SrAg₂TiS₄(0 1 0) surface (I222, #23) (terminated by 2 S, with SrAg₂Ti beneath) was studied in r2SCAN meta-GGA, where its surface energy equals 0.24 J m-2. gallium(III) telluride (Cc, #9) (carriers: holes, level: amset, length: 16, thickness: 5, oxide: 1, gates: 2, supply: 0.7, off: -8) was studied in r2SCAN meta-GGA, where its pMOS SS equals 71 mV per decade, its DIBL of the pFET equals 63 mV/V, its channel hole mobility in the transport direction equals 290 cm² V⁻¹ s⁻¹ and its POP scattering rate for channel holes equals 36.3 per ps. AgCuF6 (R-3) was studied in r2SCAN meta-GGA, where its energy above hull (E_hull) equals 1 meV per atom, its cohesive energy (E_coh) equals 2.92 eV per atom and its crystallographic density Dx equals 4.75 g cm⁻³. Within r2SCAN meta-GGA, Ca2LaNi (Cmcm) is found to have a logarithmic derivative of the magnetic moment with respect to volume of -0.58. Within r2SCAN meta-GGA, TiPd₃In₂ (P4/mmm, #123) is found to have a V/N of 16.9 Å^3/atom. RbYMnSe₃ (Cmcm, #63) was studied in r2SCAN+rVV10, where its VBM-referenced center of mass of the occupied Se 4p partial DOS equals -1.99 eV. Within HSE06 hybrid DFT, Sn₂ReMoS₈ (P3m1, #156) (remark: doubtful: it includes the strain energy of another functional's geometry) is found to have a formation enthalpy of -0.27 eV per atom. Within r2SCAN meta-GGA, CdSc₂S₄ thiospinel (T = 300 K) is found to have a 50% thermal conductivity accumulation frequency of 42 cm-1 and a 90% thermal conductivity accumulation frequency of 141 cm-1.